Formula	Space group	Case	Theory	Remark	Result
Cu3GeSe4	I-42m	-	r2SCAN	-	electric field gradient Vzz at Ge -0.01 ×10²¹ V/m²; electric field gradient Vzz at Se 28.0 ×10²¹ V/m²; EFG asymmetry parameter η at the Se site 0.03
Pt3IrO8	P63mc	-	r2SCAN	-	electron effective mass in the ab plane 13 m0; conduction-band effective mass along c 25 m0
triclinic Ag₉BS₆	P1	negative charge carriers (e⁻)	r²SCAN+SOC	The undoped crystal's own electrons and holes change the coefficient by 10 μV/K or more up to 10¹⁸ per cm³ at 900 K, and the second set's often at heavier doping and lower temperature too. Those values hang on the gap, and on giving electrons and holes the same relaxation time. r2SCAN usually makes a gap too narrow. HSE06 gives these bands a gap of 1.17 eV	Seebeck coefficient S at T = 600 K and doping concentration 1e+18 cm⁻³ -360 μV/K; Seebeck coefficient S at T = 600 K and doping concentration 1e+19 cm⁻³ -178 μV/K; Seebeck coefficient S at T = 600 K and doping concentration 1e+20 cm⁻³ -60 μV/K
Cr5S4	I4/m	-	r2SCAN	not the ground state; doubtful	enthalpy of formation -0.7 eV/atom
hexagonal barium platinum sulfide BaPtS	P6₃/mmc	-	HSE06	-	average DOS within approximately ±0.2 eV of the Fermi level 0.039 states/eV per atom
TaI3Br	C2/m	-	HSE06+D3(BJ)	-	cell volume per atom 32 Å³ per atom
amorphous Si71P19Sr10 oxide	-	-	r²SCAN+rVV10	a learned potential made the glass	density (d) 2.534 g/cm³; modulus of elasticity in tension 57.726 GPa; mean coordination of the cations 4.251; mean bond distance 1.752 Å; energy of formation -2.877 eV/atom
monoclinic K₂(H₆TeO₆)(SeO₄)	C2/c	-	r2SCAN	-	calculated minimum direct energy gap 4.55 eV; bandgap calculated with spin–orbit coupling (SOC) 4.47 eV
orthorhombic scandium tantalum iridium antimonide ScTaIr₂Sb₂	Pmn2₁	-	r2SCAN	-	elastic stiffness C44 80.9 GPa; elastic stiffness C55 79.0 GPa; elastic stiffness C66 66.3 GPa
Y4GaI5	C2/m	-	r²SCAN+rVV10	-	wavelength of the reflectance dip 500 nm; reflectance at the local minimum of the reflection spectrum 19 %
monoclinic Cu₂HgGeS₂Te₂	C2	-	r2SCAN	-	Ge-site bond length averaged over the 4 nearest neighbours 2.453 Å
tetragonal barium strontium titanium oxide BaSrTi₂O₆	P4/mmm	negative charge carriers (e⁻)	r²SCAN+SOC	-	Seebeck coefficient S at T = 600 K and doping concentration 1e+18 cm⁻³ -711 μV/K; Seebeck coefficient S at T = 600 K and doping concentration 1e+19 cm⁻³ -513 μV/K; Seebeck coefficient S at T = 600 K and doping concentration 1e+20 cm⁻³ -317 μV/K; Seebeck coefficient S at T = 600 K and doping concentration 1e+21 cm⁻³ -139 μV/K